According to r2SCAN, AuSi2As4 (I-42m) has an E_f of 0.00 eV atom⁻¹. At the r2SCAN level, YSc(AsO4)2 (I-4m2) shows a high-frequency dielectric constant ε_∞ of 3.59, an ionic dielectric constant ε_ion of 8.39, a refractive index of 1.90, a birefringence δ of 0.140, a sub-bandgap reflectance of 0.096 and an optical polarizability of 16.4 Å³ per formula unit. According to r2SCAN+rVV10, NbSe2Cl2 (P-1) has a NN Se–Se separation of 2.28 Å and a d_NN(Nb–Cl) of 2.60 Å. At the r2SCAN+U level, YFeTeO6 (P-31c) shows a F_vib(50 K) of 71 meV atom⁻¹, a F_vib(100 K) of 69 meV atom⁻¹, a F_vib(200 K) of 62 meV atom⁻¹, a F_vib(298 K) of 47 meV atom⁻¹, a F_vib(600 K) of -34 meV atom⁻¹ and a F_vib(1000 K) of -195 meV atom⁻¹.